When B2 InBi is calculated with DFT (r2SCAN), the cell volume V is 58.12 Å³ and the number of atoms in the cell is 2.

When Nb3 Ni1 Pd2 Ti6 [Cmmm] is calculated with PET-OMat-S (machine-learned potential), the conventional cell volume (Z = 2) is 390.7 Å³ and the volume per atom is 16.28 Å³.